DFT results

| crystal | symmetry | case | method | remark | result |
|---|---|---|---|---|---|
| YPd2Ga2 | I4/mmm | - | r²SCAN | - | formation energy relative to the convex hull 97 meV per atom; cohesive energy Ec 4.36 eV atom⁻¹; density of states at the Fermi energy 0.56 per eV per atom; unrenormalized Sommerfeld coefficient γ0 6.65 mJ/(mol K²); density ρ 7.88 g/cm^3 |
| Ac3 N5 V1 | No. 140 | - | r²SCAN | - | formation energy relative to the convex hull 0.0 meV per atom; cohesive energy Ec 5.71 eV atom⁻¹; density of states at the Fermi energy 0.32 per eV per atom; unrenormalized Sommerfeld coefficient γ0 6.75 mJ/(mol K²); density ρ 8.98 g/cm^3; formation energy E_f calculated with spin–orbit coupling (SOC) -1.360 eV atom⁻¹ |
| In3 La3 Mg1 | No. 12 | - | r²SCAN | - | formation energy relative to the convex hull 35 meV per atom; cohesive energy Ec 3.53 eV atom⁻¹; density of states at the Fermi energy 0.63 per eV per atom; unrenormalized Sommerfeld coefficient γ0 10.36 mJ/(mol K²); density ρ 5.97 g/cm^3 |
| Mg2 Ni9 Sc1 | No. 166 | -1% biaxial strain in the (0001) plane | PBEsol+DMFT | - | electronic specific heat coefficient 60.44 mJ/(mol K²) |
| CaAuSn | Pnma | - | r²SCAN | - | formation energy relative to the convex hull 0.0 meV per atom; cohesive energy Ec 3.72 eV atom⁻¹; density of states at the Fermi energy 0.29 per eV per atom; unrenormalized Sommerfeld coefficient γ0 2.04 mJ/(mol K²); density ρ 8.22 g/cm^3; formation energy E_f calculated with spin–orbit coupling (SOC) -0.815 eV atom⁻¹ |
| Ca3 In12 Mg1 | No. 123 | - | r²SCAN | - | formation energy relative to the convex hull 27 meV per atom; cohesive energy Ec 2.62 eV atom⁻¹; density of states at the Fermi energy 0.39 per eV per atom; unrenormalized Sommerfeld coefficient γ0 14.6 mJ/(mol K²); density ρ 6.23 g/cm^3 |
| La5Sn2Sb2 | Cmce | - | r2SCAN+rVV10 | - | formation energy relative to the convex hull 0.0 meV per atom; cohesive energy Ec 4.92 eV atom⁻¹; density of states at the Fermi energy 0.72 per eV per atom; unrenormalized Sommerfeld coefficient γ0 15.21 mJ/(mol K²); density ρ 6.58 g/cm^3; formation energy E_f calculated with spin–orbit coupling (SOC) -1.178 eV atom⁻¹ |
| CaAlGe | Pnma | - | r²SCAN | - | formation energy relative to the convex hull 60 meV per atom; cohesive energy Ec 3.69 eV atom⁻¹; density of states at the Fermi energy 0.31 per eV per atom; unrenormalized Sommerfeld coefficient γ0 2.19 mJ/(mol K²); density ρ 3.56 g/cm^3 |
| Ir1 Ni4 W1 | No. 216 | - | r²SCAN | - | formation energy relative to the convex hull 62 meV per atom; cohesive energy Ec 5.70 eV atom⁻¹; density of states at the Fermi energy 0.85 per eV per atom; unrenormalized Sommerfeld coefficient γ0 11.94 mJ/(mol K²); density ρ 14.49 g/cm^3; formation energy E_f calculated with spin–orbit coupling (SOC) -0.079 eV atom⁻¹ |
| Fe3 Ge2 Pb1 | No. 187 | - | PBEsol+DMFT | - | electronic specific heat coefficient 186.30 mJ/(mol K²) |
| Ga1 Ta1 Zn1 | No. 38 | - | r²SCAN | - | formation energy relative to the convex hull 15 meV per atom; cohesive energy Ec 4.32 eV atom⁻¹; density of states at the Fermi energy 0.19 per eV per atom; unrenormalized Sommerfeld coefficient γ0 1.35 mJ/(mol K²); density ρ 11.81 g/cm^3; formation energy E_f calculated with spin–orbit coupling (SOC) -0.233 eV atom⁻¹ |
| Hf3Fe2Si3 | Cmcm | - | r²SCAN | - | formation energy relative to the convex hull 26 meV per atom; cohesive energy Ec 6.00 eV atom⁻¹; density of states at the Fermi energy 0.42 per eV per atom; unrenormalized Sommerfeld coefficient γ0 8.00 mJ/(mol K²); density ρ 9.86 g/cm^3; formation energy E_f calculated with spin–orbit coupling (SOC) -0.703 eV atom⁻¹ |
| Cs2AuH5 | I4mm | - | r²SCAN | - | isochoric molar heat capacity at 50 K 62.4 J/(mol K); isochoric molar heat capacity at 100 K 76.0 J/(mol K); isochoric molar heat capacity at 200 K 98.4 J/(mol K); isochoric molar heat capacity at 298 K 118.4 J/(mol K); isochoric molar heat capacity at 600 K 156.0 J/(mol K); isochoric molar heat capacity at 1000 K 177.6 J/(mol K) |
| Ba1 Ge1 P1 | No. 11 | - | r2SCAN+rVV10 | - | formation energy relative to the convex hull 64 meV per atom; cohesive energy Ec 4.11 eV atom⁻¹; density of states at the Fermi energy 0.40 per eV per atom; unrenormalized Sommerfeld coefficient γ0 2.85 mJ/(mol K²); density ρ 4.51 g/cm^3 |
| Cu4 S4 Ti1 | No. 121 | - | r²SCAN | - | isochoric molar heat capacity at 50 K 55.8 J/(mol K); isochoric molar heat capacity at 100 K 121.5 J/(mol K); isochoric molar heat capacity at 200 K 181.8 J/(mol K); isochoric molar heat capacity at 298 K 202.5 J/(mol K); isochoric molar heat capacity at 600 K 218.7 J/(mol K); isochoric molar heat capacity at 1000 K 222.3 J/(mol K) |
| Y3ScPt12 | P4/mmm | - | r²SCAN | - | formation energy relative to the convex hull 4 meV per atom; cohesive energy Ec 6.35 eV atom⁻¹; density of states at the Fermi energy 0.72 per eV per atom; unrenormalized Sommerfeld coefficient γ0 27.2 mJ/(mol K²); density ρ 16.36 g/cm^3; formation energy E_f calculated with spin–orbit coupling (SOC) -1.026 eV atom⁻¹ |
| KCeCu2P2 | P-3m1 | - | r²SCAN | - | formation energy relative to the convex hull 0.0 meV per atom; cohesive energy Ec 4.06 eV atom⁻¹; density of states at the Fermi energy 0.29 per eV per atom; unrenormalized Sommerfeld coefficient γ0 4.14 mJ/(mol K²); density ρ 4.85 g/cm^3 |
| Rh3PtGa2 | P2/m | - | PBEsol+DMFT | - | electronic specific heat coefficient 11.184 mJ/(mol K²) |
| amorphous 54.4SiO2–18.3Al2O3–27.2MgO (mol%) | - | - | r2SCAN+rVV10 | a learned potential made the glass | phonon contribution to the entropy at room temperature 1.73 k_B per atom; zero-point vibrational energy (ZPVE) 94.7 meV per atom |
| Al1 Pd8 Pt2 | No. 12 | - | r²SCAN | - | formation energy relative to the convex hull 8 meV per atom; cohesive energy Ec 4.60 eV atom⁻¹; density of states at the Fermi energy 1.24 per eV per atom; unrenormalized Sommerfeld coefficient γ0 32.0 mJ/(mol K²); density ρ 12.95 g/cm^3; formation energy E_f calculated with spin–orbit coupling (SOC) -0.264 eV atom⁻¹ |
| Na1 O8 P2 Te1 | No. 12 | - | r²SCAN | - | formation energy relative to the convex hull 79 meV per atom; cohesive energy Ec 4.61 eV atom⁻¹; density of states at the Fermi energy 0.16 per eV per atom; unrenormalized Sommerfeld coefficient γ0 4.6 mJ/(mol K²); density ρ 3.54 g/cm^3; formation energy E_f calculated with spin–orbit coupling (SOC) -1.868 eV atom⁻¹ |
| Sc3Ni7Zn2 | R-3m | - | r²SCAN | - | formation energy relative to the convex hull 18 meV per atom; cohesive energy Ec 4.39 eV atom⁻¹; density of states at the Fermi energy 0.52 per eV per atom; unrenormalized Sommerfeld coefficient γ0 14.6 mJ/(mol K²); density ρ 6.98 g/cm^3 |
| Ni4 Pt7 | No. 2 | - | PBEsol+DMFT | - | electronic specific heat coefficient 81.95 mJ/(mol K²) |
| inverse perovskite Yb3PbO | - | - | r2SCAN, harmonic | - | first phonon band gap edge ratio from r2SCAN (upper/lower, 1 when there is no gap) 1.78; DFT-r2SCAN zero point energy 24.2 meV per atom; entropy of lattice vibrations at 298 K at the r2SCAN level 213.5 J/(mol K) |
| Ba1 La2 O8 Te1 | No. 2 | - | r²SCAN | - | isochoric molar heat capacity at 50 K 60 J/(mol K); isochoric molar heat capacity at 100 K 121 J/(mol K); isochoric molar heat capacity at 200 K 199 J/(mol K); isochoric molar heat capacity at 298 K 240 J/(mol K); isochoric molar heat capacity at 600 K 281 J/(mol K); isochoric molar heat capacity at 1000 K 292 J/(mol K) |
| W2V3C5 | P-6m2 | - | PBEsol+DMFT | - | electronic specific heat coefficient 20.87 mJ/(mol K²) |
| amorphous Nb76Hf24 oxide | - | - | r2SCAN+rVV10 | a learned potential made the glass | phonon contribution to the entropy at room temperature 2.37 k_B per atom; zero-point vibrational energy (ZPVE) 71.2 meV per atom |
| Ta4TiC5 | Immm | (010) surface, 4.4 Å film | PBEsol+DMFT | - | electronic specific heat coefficient 9.76 mJ/(mol K²) |
| Ga1 In2 Sr5 | No. 55 | - | r²SCAN | - | formation energy relative to the convex hull 66 meV per atom; cohesive energy Ec 2.46 eV atom⁻¹; density of states at the Fermi energy 0.52 per eV per atom; unrenormalized Sommerfeld coefficient γ0 9.84 mJ/(mol K²); density ρ 4.17 g/cm^3 |
| PdAuTeO6 | C2/c | - | r²SCAN | - | isochoric molar heat capacity at 50 K 28.8 J/(mol K); isochoric molar heat capacity at 100 K 68.4 J/(mol K); isochoric molar heat capacity at 200 K 131.4 J/(mol K); isochoric molar heat capacity at 298 K 168.3 J/(mol K); isochoric molar heat capacity at 600 K 207.0 J/(mol K); isochoric molar heat capacity at 1000 K 217.8 J/(mol K) |
| O1 Se5 Ti6 | No. 189 | - | PBEsol+DMFT | - | electronic specific heat coefficient 4.88 mJ/(mol K²) |
| Bi1 Hf1 Ti2 | No. 123 | - | r²SCAN | - | formation energy relative to the convex hull 63 meV per atom; cohesive energy Ec 4.63 eV atom⁻¹; density of states at the Fermi energy 0.95 per eV per atom; unrenormalized Sommerfeld coefficient γ0 9.00 mJ/(mol K²); density ρ 10.02 g/cm^3; formation energy E_f calculated with spin–orbit coupling (SOC) -0.090 eV atom⁻¹ |